Computed values

Task: estimate the DFT-r2SCAN result for Zr2BeP2 (P63/mmc).
Answer: magnetic moment 0.0 μB/atom

Task: estimate the DFT-PBEsol result for rhombohedral Sb (R-3m) (remark: doubtful).
Answer: D(E) averaged from about 0.2 eV below to about 0.2 eV above EF 0.082 states/eV per atom and (ρλ)_c 87.53 10⁻¹⁶ Ω m²

Q: What does SCAN give for Na₃KO₂ (Pn3̄m) (remark: doubtful)?
A: The hole effective mass (harmonic mean over directions) is 4.986 m0.

Task: estimate the DFT-PBE result for Nb (external pressure of 3 GPa).
Answer: incompressibility 179 GPa
Measurements on Nb (bcc, Im-3m) at ambient pressure find a bulk modulus of 170.2 GPa.

Q: What does DFT-r2SCAN give for Na2AgP (Cmcm)?
A: The theoretical density is 3.57 g/cm³ and the formation energy with respect to competing phases is -66 meV atom⁻¹.

Task: estimate the DFT-PBEsol result for half-Heusler PtTiGe (F4̄3m).
Answer: softest optical mode frequency at q = 0 (negative if unstable) 198.3 cm-1, average κL at room temperature 27.40 W/mK and κl,avg (300 K, no isotope scattering) 28.23 W/mK

Q: What does DFT-r2SCAN give for Ta₃Ti₂N₆ (C2/m)?
A: The theoretical density is 10.26 g/cm³, the atomisation energy per atom is 7.15 eV atom⁻¹ and the density of states at the Fermi energy is 0.24 per eV per atom.

Q: What does DFT-r2SCAN give for Zn₃Mg₆Ce (P6/mmm)?
A: The formation energy is 0.0 eV atom⁻¹.

Q: What does r2SCAN+U give for TcVPb₂O₆ (P4/nbm)?
A: The maximum local moment m_max is 1.43 μB, the volume magnetization μ0M is 0.00 T and the magnetic energy difference ΔE = E_other − EFM (lowest-energy other order) is -175 meV per magnetic atom.

Task: estimate the DFT-r2SCAN result for NaLiMgO2 (P3m1).
Answer: theoretical band-gap energy 3.7 eV

Task: estimate the r2SCAN+rVV10 result for Cs2HgI2F2 (I4/mmm).
Answer: dn_avg/dP 40.96 10⁻³ per GPa, max. AOFM for longitudinal acoustic waves 109.3 10⁻¹⁵ s³/kg and Brillouin figure (n⁷p²/ρv)_max 533.5 10⁻⁹ m² s/kg

Task: estimate the DFT-r2SCAN result for ScTm₃Te₆ (C2/m).
Answer: theoretical density 6.71 g/cm³

Q: What does r2SCAN+U fit to orders give for FeLi₃F₆ (R3) (transition: Néel)?
A: The Curie-Weiss temperature from energy mapping is 0.0 K, the spin-wave bandwidth (total-energy mapping method) is 0.000 meV and the magnon velocity from energy mapping is 0.1 km/s.

Q: What does DFT-r2SCAN give for AlGa₃Ca₂ (P6̄m2)?
A: The theoretical density is 3.79 g/cm³, the formation energy with respect to competing phases is 33 meV atom⁻¹, the atomisation energy per atom is 3.22 eV atom⁻¹ and the density of states at the Fermi energy is 0.44 per eV per atom.

Task: estimate the DFT-r2SCAN result for MnLiH₃ (Pm3̄m).
Answer: maximum local moment m_max 2.80 μB, volume magnetization μ0M 1.01 T, absolute spin polarisation at the Fermi level 51 % and magnetic energy difference ΔE = E_other − EFM (lowest-energy other order) 69.6 meV per magnetic atom

Q: What does MACE-MPA-0 (machine-learned potential) give for RuCuAl2 (P4/mmm)?
A: The softest optical mode frequency at q = 0 (negative if unstable) is 119.4 cm-1.

Task: estimate the PBE+rVV10L result for rock-salt CaTe (Fm-3m).
Answer: electron effective mass 0.35 m0

Q: What does DFT-r2SCAN give for NiLu₂Ge₃ (P6/mmm)?
A: The theoretical density is 9.34 g/cm³, the formation energy with respect to competing phases is 38 meV atom⁻¹, the atomisation energy per atom is 4.85 eV atom⁻¹ and the density of states at the Fermi energy is 0.31 per eV per atom.

Q: What does DFT-r2SCAN give for ZrOSe (P2₁3)?
A: The theoretical band-gap energy is 2.4 eV.

Q: What does DFT-PBEsol give for rock-salt ScN (Fm-3m) (+3.38% shear strain between [110] and [001])?
A: The theoretical band-gap energy is 0.0 eV.
In experiments on unstrained ScN (Fm-3m), the band gap is 0.9 eV.

Task: estimate the r2SCAN+rVV10 result for Ba₂NI (R3̄m).
Answer: magnetic moment 0.0 μB/atom

Task: estimate the DFT-HSE06 result for Cs3As5O9 (P31m).
Answer: theoretical lowest direct bandgap 4.53 eV

Task: estimate the DFT-r2SCAN result for NiLaAsO (P4/nmm).
Answer: current spin polarization P (majority minus minority) 0.0 %, lowest intraband plasma frequency over all polarization directions 0.36 eV, largest principal plasma frequency 4.70 eV, ρλ figure of merit 17.4 10⁻¹⁶ Ω m², resistivity × electron MFP, best axis 11.6 10⁻¹⁶ Ω m² and Fermi velocity (RMS average) 5.18 10⁵ m/s

Q: What does PET-MAD-S 1.6+D3(BJ) (machine-learned potential) give for CdCl₂ (R3̄m) (uniaxially strained by +0.8% along [112̄0])?
A: The softest optical mode frequency at q = 0 (negative if unstable) is 131.7 cm-1, the average κL at room temperature is 2.531 W/mK, the lattice contribution to the thermal conductivity normal to the c axis at room temperature is 3.267 W/mK, the c-axis component of the lattice thermal conductivity tensor at room temperature is 1.058 W/mK and the κl,avg (300 K, no isotope scattering) is 2.551 W/mK.

Task: estimate the PET-OMAD-S (machine-learned potential) result for AlIn₃P₄ (P4̄m2) (remark: without LO-TO splitting).
Answer: highest optical phonon frequency at Γ 406 cm-1

Q: What does r2SCAN+rVV10 give for NbTiSe₄ (R3m)?
A: The volume is 22 A^3/atom.

Task: estimate the a learned potential, at 300 K with vibrations, on a structure that the potential relaxed and DFT didn't result for Zn₂BaGe₂O₇ (Cmcm).
Answer: volume at room temperature from a machine-learned potential including vibrational effects 15.03 A^3/atom

Task: estimate the PET-OMat-S (machine-learned potential) result for IrRhAg2 (P3m1).
Answer: softest optical mode frequency at q = 0 (negative if unstable) 52.66 cm-1

Task: estimate the r2SCAN+rVV10 result for BiMg3Br3 (Pm-3m).
Answer: electron effective mass 0.28 m0

Q: What does DFT-r2SCAN give for Ni₄MnLa (Cccm)?
A: The theoretical density is 8.03 g/cm³, the formation energy with respect to competing phases is 28 meV atom⁻¹, the atomisation energy per atom is 4.54 eV atom⁻¹ and the density of states at the Fermi energy is 0.53 per eV per atom.

Q: What does DFT-r2SCAN give for Pd₁₅P₂ (R3̄)?
A: The solar-weighted absorptance of a planar surface is 37 %, the quasi-static Q_LSPR (−ε1/ε2) at 633 nm is 0.40, the reflectivity R(λ = 633 nm) is 65 %, the daylight transmittance at a film thickness of 10 nm is 23 %, the ΔR between polarizations at 633 nm is 2 points and the ratio of the second-largest to the largest principal plasma energy is 1.

Q: What does DFT-PBEsol give for CrB-type NbB (uniaxially strained by +1% along [010])?
A: The electron-phonon resistivity at 300 K is 9 micro-ohm cm.
Experiment gives unstrained NbB (CrB type, Cmcm) a resistivity of 64.5 μΩ cm (ceramic, hot-pressed).